Computed values

Crystal & Symmetry & Case & Functional & Remark & Result \\
\hline
ZnBe2S3 & Fdd2 & Zn on S's site, site 16b at 0.02 0.08 0.62, in the growth that favours it most & r²SCAN with HSE06 band edges & - & E_form at the VBM (q = +2) -0.45 eV; E_form at the VBM (q = +1) 1.52 eV; E_form at the VBM (q = 0) 4.03 eV; E_form at the VBM (q = -1) 7.26 eV; E_form at the VBM (q = -2) 11.57 eV; E_form at the VBM (q = -3) 15.76 eV \\
monoclinic rubidium tantalate & - & oxygen-site fluorine, site 4i at 0.33 0 0.91, in the growth that favours it most & r²SCAN with HSE06 band edges & further charges may be stable & E_form at the VBM (q = +1) -3.51 eV; E_form at the VBM (q = 0) 0.86 eV \\
minrecordite (CaZnC2O6) & - & oxygen-site nitrogen, in the growth that favours it most & r²SCAN with HSE06 band edges & further charges may be stable & E_form at the VBM (q = 0) 2.93 eV; E_form at the VBM (q = -1) 5.82 eV \\
Sc4Ba3O9 & R-3m & oxygen-site chlorine, site 18h at 0.16 0.84 0.78, in the growth that favours it most & r²SCAN with HSE06 band edges & further charges may be stable & E_form at the VBM (q = 0) 2.97 eV \\